DFT results

Pb2F3 (space group Im-3m) / r2SCAN+rVV10 / cell volume V: 1506 Å³ / number of atoms in the cell: 80